Simulation summary

Calculations on Tl2HgSiSe4 (I-42m) with HSE06 + SOC yield a carrier concentration n = p in the undoped material at 600 K of 1.2e+15 cm^-3 and a carrier concentration n = p in the undoped material at 900 K of 7.8e+16 cm^-3. Calculations on Li7Sn2 (Cmmm) with HSE06 + SOC yield a carrier concentration n = p in the undoped material at 300 K of 1.3e+21 cm^-3, a carrier concentration n = p in the undoped material at 600 K of 1.3e+21 cm^-3 and a carrier concentration n = p in the undoped material at 900 K of 1.4e+21 cm^-3. With r2SCAN + SOC, we obtain for Ba3Al3P5 (R-3c) a carrier concentration n = p in the undoped material at 900 K of 9.2e+15 cm^-3. Calculations on AgTaS3 (Cmcm) with r2SCAN + SOC (remark: The undoped crystal's own electrons and holes change the coefficient by 10 μV/K or more up to 10¹⁹ per cm³ at 300 K, up to 10²⁰ at 600 K and up to 10²⁰ at 900 K, and the second set's often at heavier doping and lower temperature too. Those values hang on the gap, and on giving electrons and holes the same relaxation time. r2SCAN usually makes a gap too narrow. HSE06 gives these bands a gap of 0.41 eV) yield a carrier concentration n = p in the undoped material at 300 K of 6.3e+18 cm^-3, a carrier concentration n = p in the undoped material at 600 K of 2.2e+19 cm^-3 and a carrier concentration n = p in the undoped material at 900 K of 4.5e+19 cm^-3. With r2SCAN + SOC, we obtain for ZrSnS3 (Pnma) (remark: The undoped crystal's own electrons and holes change the coefficient by 10 μV/K or more up to 10¹⁸ per cm³ at 900 K, and the second set's often at heavier doping and lower temperature too. Those values hang on the gap, and on giving electrons and holes the same relaxation time. r2SCAN usually makes a gap too narrow. HSE06 gives these bands a gap of 1.52 eV) a carrier concentration n = p in the undoped material at 600 K of 2.8e+15 cm^-3 and a carrier concentration n = p in the undoped material at 900 K of 2.1e+17 cm^-3. With r2SCAN + SOC, we obtain for InTe2Se (P21/m) (remark: The undoped crystal's own electrons and holes change the coefficient by 10 μV/K or more up to 10²¹ per cm³ at 300 K, up to 10²¹ at 600 K and up to 10²¹ at 900 K, and the second set's often at heavier doping and lower temperature too. Those values, of which some even have their sign reversed, hang on the overlap, and on giving electrons and holes the same relaxation time. r2SCAN can close a real gap) a carrier concentration n = p in the undoped material at 300 K of 4.5e+21 cm^-3, a carrier concentration n = p in the undoped material at 600 K of 4.5e+21 cm^-3 and a carrier concentration n = p in the undoped material at 900 K of 4.5e+21 cm^-3. Calculations on half-Heusler TiPdSn with r2SCAN + SOC (remark: The undoped crystal's own electrons and holes change the coefficient by 10 μV/K or more up to 10¹⁹ per cm³ at 600 K and up to 10²⁰ at 900 K, and the second set's often at heavier doping and lower temperature too. Those values, of which some even have their sign reversed, hang on the gap, and on giving electrons and holes the same relaxation time. HSE06 gives these bands a gap of 0.71 eV) yield a carrier concentration n = p in the undoped material at 300 K of 4e+15 cm^-3, a carrier concentration n = p in the undoped material at 600 K of 1.9e+18 cm^-3 and a carrier concentration n = p in the undoped material at 900 K of 2.1e+19 cm^-3. Calculations on Cd2SnGeAs4 (I-4) with r2SCAN + SOC (remark: The undoped crystal's own electrons and holes change the coefficient by 10 μV/K or more up to 10¹⁸ per cm³ at 300 K, up to 10¹⁹ at 600 K and up to 10²⁰ at 900 K, and the second set's often at heavier doping and lower temperature too. Those values, of which some even have their sign reversed, hang on the gap, and on giving electrons and holes the same relaxation time. r2SCAN usually makes a gap too narrow. HSE06 gives these bands a gap of 0.39 eV) yield a carrier concentration n = p in the undoped material at 300 K of 1.7e+17 cm^-3, a carrier concentration n = p in the undoped material at 600 K of 1.1e+18 cm^-3 and a carrier concentration n = p in the undoped material at 900 K of 3.4e+18 cm^-3. With r2SCAN + SOC, we obtain for ordered Mg0.2Hg0.8Te (I-4m2) (remark: The undoped crystal's own electrons and holes change the coefficient by 10 μV/K or more up to 10¹⁹ per cm³ at 300 K, up to 10¹⁹ at 600 K and up to 10²⁰ at 900 K, and the second set's often at heavier doping and lower temperature too. Those values, of which some even have their sign reversed, hang on the gap, and on giving electrons and holes the same relaxation time. r2SCAN can close a real gap. HSE06 gives these bands a gap of 0.22 eV) a carrier concentration n = p in the undoped material at 300 K of 6.5e+17 cm^-3, a carrier concentration n = p in the undoped material at 600 K of 2.9e+18 cm^-3 and a carrier concentration n = p in the undoped material at 900 K of 7.2e+18 cm^-3. Calculations on Ag2As3 (C2/m) with r2SCAN + SOC (remark: The undoped crystal's own electrons and holes change the coefficient by 10 μV/K or more up to 10¹⁹ per cm³ at 600 K and up to 10²⁰ at 900 K, and the second set's often at heavier doping and lower temperature too. Those values, of which some even have their sign reversed, hang on the gap, and on giving electrons and holes the same relaxation time. r2SCAN usually makes a gap too narrow. HSE06 gives these bands a gap of 0.75 eV) yield a carrier concentration n = p in the undoped material at 300 K of 1.1e+16 cm^-3, a carrier concentration n = p in the undoped material at 600 K of 1.9e+18 cm^-3 and a carrier concentration n = p in the undoped material at 900 K of 1.3e+19 cm^-3. With HSE06 + SOC, we obtain for PdTeI2 (P-1) a carrier concentration n = p in the undoped material at 300 K of 1.7e+15 cm^-3, a carrier concentration n = p in the undoped material at 600 K of 5.7e+17 cm^-3 and a carrier concentration n = p in the undoped material at 900 K of 5.9e+18 cm^-3. Calculations on As2Se3 (arsenic selenide) (C2/m) with HSE06 + SOC yield a carrier concentration n = p in the undoped material at 600 K of 5e+15 cm^-3 and a carrier concentration n = p in the undoped material at 900 K of 2.8e+17 cm^-3. With r2SCAN + SOC, we obtain for BaAuTeF (P4/nmm) (remark: The undoped crystal's own electrons and holes change the coefficient by 10 μV/K or more up to 10¹⁸ per cm³ at 900 K, and the second set's often at heavier doping and lower temperature too. Those values hang on the gap, and on giving electrons and holes the same relaxation time. r2SCAN usually makes a gap too narrow. HSE06 gives these bands a gap of 1.33 eV) a carrier concentration n = p in the undoped material at 600 K of 1.8e+16 cm^-3 and a carrier concentration n = p in the undoped material at 900 K of 5.1e+17 cm^-3. Calculations on TaNiTe5 (Cmcm) with r2SCAN + SOC (remark: The undoped crystal's own electrons and holes change the coefficient by 10 μV/K or more up to 10²¹ per cm³ at 300 K, up to 10²¹ at 600 K and up to 10²¹ at 900 K, and the second set's often at heavier doping and lower temperature too. Those values, of which some even have their sign reversed, hang on the overlap, and on giving electrons and holes the same relaxation time. r2SCAN can close a real gap. HSE06 gives these bands no gap) yield a carrier concentration n = p in the undoped material at 300 K of 2.9e+21 cm^-3, a carrier concentration n = p in the undoped material at 600 K of 2.9e+21 cm^-3 and a carrier concentration n = p in the undoped material at 900 K of 3e+21 cm^-3. With r2SCAN + SOC, we obtain for FeSi4P4 (P1) (remark: The undoped crystal's own electrons and holes change the coefficient by 10 μV/K or more up to 10¹⁸ per cm³ at 900 K, and the second set's often at heavier doping and lower temperature too. Those values hang on the gap, and on giving electrons and holes the same relaxation time. r2SCAN usually makes a gap too narrow. HSE06 gives these bands a gap of 1.76 eV) a carrier concentration n = p in the undoped material at 600 K of 1.3e+15 cm^-3 and a carrier concentration n = p in the undoped material at 900 K of 1.7e+17 cm^-3. With HSE06 + SOC, we obtain for Y2SnTe4 (C2/m) a carrier concentration n = p in the undoped material at 600 K of 2.7e+16 cm^-3 and a carrier concentration n = p in the undoped material at 900 K of 6.8e+17 cm^-3.